{"compound": "C4H4O3N2", "space_group": "P-1", "method": "r2SCAN+rVV10", "electrons per atom (filled shells, C 2p)": 2.0, "band centre from the valence band top (filled shells, C 2p) [eV]": -6.27, "electrons per atom (filled shells, H 1s)": 0.4, "band centre from the valence band top (filled shells, H 1s) [eV]": -7.82, "electrons per atom (filled shells, O 2p)": 4.6, "band centre from the valence band top (filled shells, O 2p) [eV]": -4.33}
{"compound": "amorphous Ni61Ta29Si10", "method": "r2SCAN", "remark": "a learned potential made the glass; this method failed its lab check", "total thermal conductivity (100 K) [W/(m K)]": 1.80, "total thermal conductivity (150 K) [W/(m K)]": 2.56, "total thermal conductivity (200 K) [W/(m K)]": 3.27, "total thermal conductivity (250 K) [W/(m K)]": 3.98, "total thermal conductivity (400 K) [W/(m K)]": 6.08, "total thermal conductivity (500 K) [W/(m K)]": 7.49}
{"compound": "YAgTe2O8", "space_group": "I-4", "system": "at 300 K", "method": "r2SCAN", "median free path (heat carriers) [nm]": 13, "median speed (heat carriers) [km/s]": 2.3, "median lifetime (heat carriers) [ps]": 5.3}
{"compound": "Ag8GaZn2", "system": "(001)-oriented slab, about 12 Å thick (on the ordered crystal's own axes), with Au for the outermost Ag", "method": "HSE06", "work function [eV]": 4.38}
{"compound": "La2Pt3AgGe4", "space_group": "P-4m2", "method": "r2SCAN", "width of hyperbolic range [eV]": 0.00, "mean interband ε2 from 800 to 2500 nm": 27}
{"compound": "Li3SmDy2S6", "space_group": "C2/m", "method": "HSE06", "remark": "4f levels left out", "theoretical least direct gap [eV]": 3.29}
{"compound": "Ga4HgSb4Te", "space_group": "#160", "method": "PET-OMat-S (machine-learned potential)", "volume [Å³/atom]": 31.3}
{"compound": "ordered W0.75Mo0.25", "space_group": "#65", "system": "on the lattice of W3Cr", "method": "PBEsol", "lowest optical phonon at the zone centre (negative if imaginary) [cm⁻¹]": 107.2}